| Crystal | System | lab value | Functional | Remark | Donor ionization energy (1+/0) [eV] |
|---|---|---|---|---|---|
| zinc blende SiC | point defect As_Si | SiC (4H, P63mc): defect level below the conduction band = 67 meV (for As, donor, hexagonal site, Hall effect) | HSE06 | further charges may be stable | 0.04 |